Computed values

| compound | space group | theory | E_ZPE (r2SCAN) [meV/atom] | maximum phonon wavenumber at the r2SCAN level [1/cm] | r2SCAN minimum phonon frequency ω_min over cell-doubling modes (< 0 if imaginary) [1/cm] | band-edge frequency ratio f_upper/f_lower of the first phononic bandgap calculated with r2SCAN (1 if no gap exists) | RMS displacement of Tl along one axis at 0 K (r2SCAN) [Å] | average vibrational frequency of Tl (r2SCAN) [1/cm] |
|---|---|---|---|---|---|---|---|---|
| TlUO3 | Pm-3m | harmonic phonons (r²SCAN, with PBEsol+U's Born charges) | 40.9 | 780 | 48 | 1.56 | 0.0406 | 53 |